{"formula": "orthorhombic Hg1 O8 V3 Y1", "sg": "Cmc2_1", "xc": "PBE+U", "cell volume (Z = 4) [Å³]": 676.0}
{"formula": "PbNb6O16", "sg": "Amm2", "xc": "DFT-PBEsol", "unit cell volume [Å³]": 593.0, "number of formula units Z": 2}